1. La3NiPbO8 (Cmcm): PBE+U cell volume V 809.6 Å³, number of atoms in the cell 52
2. Al5AsSb4 (Cm): HISS+SOC unit cell volume 552.7 Å³, number of formula units Z 2
3. Y4Zr3N8 (P4132): HSE06 volume of the conventional unit cell 849.0 Å³, number of formula units Z 4
4. triclinic SrAuF5 (P-1, no. 2): PBEsol unit cell volume (7 atoms) 122.0 Å³
5. orthorhombic Sc3Hf2N3O4 (Immm, no. 71): PBEsol volume of the conventional unit cell 306.5 Å³, number of atoms in the cell 24, volume per atom 12.77 Å³
6. monoclinic Ca2HgC3N6 (C2/m, no. 12): PBEsol unit cell volume (24 atoms) 339.8 Å³, volume per atom 14.16 Å³
7. orthorhombic SnGeSeTe (Pmc21, no. 26): rev-vdW-DF2 cell volume V 224.8 Å³, number of formula units Z 2, volume per atom 28.10 Å³
8. cubic ordered PdIn1.5Ga0.5 (Pn-3m, no. 224): PBEsol conventional cell volume (12 atoms) 245.6 Å³, volume per atom 20.47 Å³
9. hexagonal CrMoRu6 (P-6m2, no. 187): r2SCAN volume of the conventional unit cell (Z = 1) 108.2 Å³
10. hexagonal W3N (P6322, no. 182): MACE-MPA-0 (machine-learned potential) unit cell volume (Z = 2) 108.6 Å³
11. Sr2InNbO6 (P21/c): r2SCAN cell volume V 268.6 Å³, number of formula units Z 2
12. triclinic C6H5FN2 (P-1, no. 2): rVV10 cell volume V 281.3 Å³, number of atoms in the cell 28, volume per atom 10.05 Å³
13. tetragonal LiSrGaAl2N4 (P42/m, no. 84): r2SCAN+rVV10 volume of the conventional unit cell (Z = 4) 418.7 Å³
14. monoclinic InGaAlAs3 (Cm, no. 8): PET-OMAD-S+D3(BJ) (machine-learned potential) unit cell volume (Z = 2) 284.8 Å³
15. double perovskite Sr2AlTaO6 (Fm-3m, no. 225): BEEF-vdW unit cell volume 488.2 Å³, number of formula units Z 4
16. monoclinic Ru2MoGe2Si4 (Cm, no. 8): PBE unit cell volume (Z = 2) 261.0 Å³
17. orthorhombic Sr2Mn2O5 (Pbam, no. 55): r2SCAN cell volume V 224.5 Å³, number of formula units Z 2
18. Ni2FeO2(BO3) (Pbam): r2SCAN+U cell volume V (Z = 4) 339.5 Å³
19. cubic FeGe: PBEsol unit-cell volume (Z = 4) 97.12 Å³
20. orthorhombic CdMg4S2Se3 (Imm2, no. 44): r2SCAN+rVV10 cell volume 500.9 Å³, number of atoms in the cell 20, volume per atom 25.04 Å³
21. tetragonal AgCuIn (I4mm, no. 107): PBEsol cell volume (6 atoms) 98.10 Å³
22. NdCuGa3 (I4mm): HSE12 cell volume V 185.1 Å³, number of formula units Z 2
23. tetragonal LaSnSe (P4/nmm, no. 129): PET-OMat-S (machine-learned potential) unit-cell volume 171.7 Å³, number of atoms in the cell 6, volume per atom 28.62 Å³
24. rhombohedral LaBiMgTiO6 (R3, no. 146): r2SCAN volume of the conventional unit cell (hexagonal axes) 373.8 Å³, number of atoms in the cell 30